Computed values

* NiGe (001) [Pnma]/CdS (110) [F-43m] interface: r²SCAN+rVV10 (remark: this method failed a lab check: work of separation) interfacial work of separation 0.96 J/m^2
* PtZn2Al [Pmmn, #59]: DFT (r2SCAN) 5d-projected local density of states at the Fermi level per eV per platinum atom 0.16, 3d-projected local density of states at the Fermi level per eV per zinc atom 0.010, 3p-projected local density of states at the Fermi level per eV per aluminum atom 0.36
* HfTi3O8 [P2/c, #13]: DFT (r2SCAN) calculated Kane energy EP of the lowest direct interband transition 0.00 eV
* ZnPdPt2O6 [Cmmm, #65], T/K = 300: DFT (r2SCAN) frequency ω at which the normalized cumulative κL reaches 50% 63 cm⁻¹, frequency ω at which the normalized cumulative κL reaches 90% 217 cm⁻¹
* Ga3P2As [Cc, #9], neutral antisite arsenic on the phosphorus sublattice (As_P) (site 1 of 2), supercell size: 36 atoms, reference: pure elements: WC (remark: doubtful: it includes the strain energy of another functional's geometry) E_f 0.22 eV
* Rb2WO2F4 [C2/m, #12]: DFT (r2SCAN) valence-band separation Ev1 − Ev2 0.32 eV
* anti-ThCr2Si2-type Ce2BiO2 [I4/mmm, #139]: DFT (r2SCAN) product of resistivity and electron mean free path along the least favourable axis 74.1 ×10⁻¹⁶ Ω m², spin polarisation of the current -40 %
* DyAuIn [P-62m, #189]: DFT (r2SCAN) number of electrons in occupied 5p states per In atom 2.4, occupied In 5p band center relative to the Fermi level -2.83 eV
* SrMgSi [Pnma, #62], hole self-trapping: DFT (r2SCAN) (remark: no self-trapped carrier was found) energy gain of the trapped state over the delocalized state 0.00 eV
* PbSn2ZnS4 [Pmm2, #25]: DFT-PBEsol volume 22.8 Å3/atom
* VSe2 contact to 1L-GaTe: r²SCAN+rVV10 with HSE06 band edges (remark: this method failed a lab check: a barrier's change between two contacts, against spectra) barrier height ΦBn 1.42 eV, barrier height ΦBp 0.705 eV
* LiMgInO3 [Imm2, #44]: MACE-MPA-0+D3(BJ) (machine-learned potential) modulus of rigidity (Hill average) 78.72 GPa, polycrystalline Young's modulus (Hill) 197.0 GPa, Poisson's ratio from the Hill-averaged bulk and shear moduli 0.252, isotropic aggregate VP 6.751 km s⁻¹, transverse acoustic velocity vT in polycrystalline form 3.890 km s⁻¹, θD from the mean sound velocity 590.6 K
* K2HgF5 [C2/c, #15]: DFT (r2SCAN) magnetization M 0.00 μB per atom
* Mo2N (001) [I41/amd]/SrHBr (001) [P4/nmm] interface: r²SCAN+rVV10 d_min (film–substrate) 2.82 Å, interface dipole potential 0.62 eV
* SrCoSc2S6 [Cm, #8]: DFT (r2SCAN) (remark: the magnetic order is undecided) magnetization M 0.05 μB per atom
* Sr3CaSc2Ag8Ge6 [Fmm2, #42]: DFT (r2SCAN) density of electronic states g(E) within roughly 0.4 eV on either side of the Fermi level 0.427 states/eV per atom, enthalpy of mixing ΔH_mix from the P-4m2 end members Ca2ScAg4Ge3 and Sr2ScAg4Ge3 2.153 meV atom⁻¹
* GdC6N9 [Cmcm, #63], Mössbauer signal from 155Gd nuclei: DFT (r2SCAN) Gd Mössbauer isomer shift with respect to a source in SmPd3 0.58 mm/s, quadrupole coupling eQV_zz at the Gd site -6.86 mm/s, principal component of the electric field gradient at the gadolinium site -15.6 ×10²¹ V/m², asymmetry parameter of the electric field gradient at Gd 0.16
* KGdGeS4 (0 0 1) [P21, #4], K termination above S: r²SCAN+rVV10 surface energy per unit area 0.26 J/m^2
* CaZn7O8 [P3m1, #156]: DFT (r2SCAN) (remark: signs depend on the cell's orientation) purely electronic Pockels coefficient r33 3.90 pm/V, purely electronic Pockels coefficient r51 -1.02 pm/V, purely electronic Pockels coefficient r13 -1.02 pm/V, purely electronic Pockels coefficient r22 0.41 pm/V
* C6H12N2PdS4 [P-1], at 6 GPa: EV93 (remark: doubtful) effective mass of electrons 1.34 m_0
* V2MoOs [Fm-3m, #225]: DFT (r2SCAN) crystallographic density Dx 11.63 g/cm3, E_compound − E_competing phases -44 meV atom⁻¹, E_coh per atom 6.14 eV per atom, total density of states (TDOS) at EF 0.33 per eV per atom
* Tl2Pa2Se5 [Cmce, #64]: r²SCAN+rVV10 formation enthalpy -1.26 eV per atom
* GaCrMoTe4 [P-1]: r²SCAN+rVV10 (remark: the magnetic order is undecided) magnetization M 0.48 μB per atom
* Ru2B3/AlGaAs2 (001) contact: r²SCAN with HSE06 band edges (remark: this method failed its lab check) barrier height ΦBn 0.82 eV, barrier height ΦBp 0.92 eV